According to r2SCAN, CrFe2 [#164] has a single-crystal elastic constant C11 of 338 GPa, a single-crystal elastic constant C12 of 115 GPa, a single-crystal elastic constant C13 of 112 GPa, a single-crystal elastic constant C33 of 369 GPa, a single-crystal elastic constant C44 of 82.8 GPa and a single-crystal elastic constant C14 of -21.7 GPa. According to r2SCAN, YMg2SnN [P4/mmm] has a single-crystal elastic constant C11 of 147 GPa, a single-crystal elastic constant C12 of 71.7 GPa, a single-crystal elastic constant C13 of 39.1 GPa, a single-crystal elastic constant C33 of 209 GPa, a single-crystal elastic constant C44 of 74.7 GPa and a single-crystal elastic constant C66 of 96.9 GPa.